{"formula": "Ge2Te", "sg": "R3m", "xc": "r2SCAN+D4", "unit cell volume (hexagonal axes) [Å³]": 711.5, "number of formula units Z": 9}
{"formula": "Cs2ZnSi", "sg": "Cmcm", "xc": "DFT (PBEsol)", "unit cell volume (16 atoms) [Å³]": 575.9, "volume per atom [Å³]": 35.99}
{"formula": "Hf3SiN", "sg": "Cmcm", "xc": "DFT (r2SCAN)", "unit cell volume (Z = 4) [Å³]": 316.3, "volume per atom [Å³]": 15.82}
{"formula": "C15H20O3", "sg": "P-1", "xc": "r2SCAN+rVV10", "unit cell volume (Z = 2) [Å³]": 601.9, "volume per atom [Å³]": 7.920}
{"formula": "Na3AlP2", "sg": "Ibam", "xc": "hybrid DFT (HSE06)", "unit cell volume [Å³]": 537.6, "number of atoms in the cell": 24}
{"formula": "CuSnO3", "sg": "Cc", "xc": "r2SCAN+rVV10", "unit cell volume (20 atoms) [Å³]": 221.2}
{"formula": "Sn3Ge5", "sg": "Cm", "xc": "PET-MAD-S 1.6 (machine-learned potential)", "unit cell volume [Å³]": 444.7, "number of formula units Z": 2}
{"formula": "TiVGe", "sg": "I4/mmm", "xc": "HSEsol", "unit cell volume (Z = 4) [Å³]": 173.0}
{"formula": "US2Cl2", "sg": "R-3m", "xc": "MACE-MPA-0+D3(BJ) (machine-learned potential)", "unit cell volume (hexagonal axes, 15 atoms) [Å³]": 430.1, "volume per atom [Å³]": 28.67}
{"formula": "Ta2CrGe3C6", "sg": "P3m1", "xc": "MACE-MPA-0 (machine-learned potential)", "unit cell volume [Å³]": 151.6, "number of formula units Z": 1}
{"formula": "bixbyite-type Ni2O3", "xc": "SevenNet-0 (machine-learned potential)", "unit cell volume (80 atoms) [Å³]": 795.8, "volume per atom [Å³]": 9.947}
{"formula": "tetragonal scheelite BiVO4", "xc": "hybrid DFT (HSE06)", "unit cell volume (24 atoms) [Å³]": 303.8}
{"formula": "HfRuIrTl", "sg": "F-43m", "xc": "PET-OMAD-S (machine-learned potential)", "unit cell volume (Z = 4) [Å³]": 268.2}
{"formula": "Pb3S2Se", "sg": "P-3m1", "xc": "MACE-MPA-0 (machine-learned potential)", "unit cell volume (6 atoms) [Å³]": 169.5, "volume per atom [Å³]": 28.25}
{"formula": "Pb3Zn4S3Te4", "sg": "R3m", "xc": "DFT (PBEsol)", "unit cell volume (hexagonal axes, 42 atoms) [Å³]": 1238}
{"formula": "CaCuRuGe2", "sg": "I-4m2", "xc": "PET-OMat-S (machine-learned potential)", "unit cell volume [Å³]": 179.6, "number of atoms in the cell": 10}
{"formula": "NdTe2", "sg": "P4/nmm", "xc": "B3LYP", "unit cell volume (6 atoms) [Å³]": 194.9}
{"formula": "RbCs3KF5", "sg": "Cm", "xc": "DFT (PBEsol)", "unit cell volume [Å³]": 479.0, "number of formula units Z": 2, "volume per atom [Å³]": 23.95}
{"formula": "Ag3NbSeTe3", "sg": "R3m", "xc": "hybrid DFT (HSE06)", "unit cell volume (hexagonal axes, Z = 3) [Å³]": 796.0}
{"formula": "BaCdTe2", "sg": "Pnma", "xc": "r2SCAN+rVV10", "unit cell volume [Å³]": 588.2, "number of formula units Z": 4, "volume per atom [Å³]": 36.76}
{"formula": "Nb6AlBi", "sg": "Pm-3", "xc": "PET-MAD-S 1.6 (machine-learned potential)", "unit cell volume (8 atoms) [Å³]": 147.6}
{"formula": "Ba3Lu4O9", "sg": "R3", "xc": "DFT (r2SCAN)", "unit cell volume (hexagonal axes) [Å³]": 775.2, "number of formula units Z": 3}
{"formula": "PdRhAg", "sg": "P2/m", "xc": "MACE-MPA-0 (machine-learned potential)", "unit cell volume [Å³]": 94.70, "number of formula units Z": 2}
{"formula": "AgSc2S3Cl", "sg": "P3m1", "xc": "r2SCAN+rVV10", "unit cell volume (7 atoms) [Å³]": 143.1}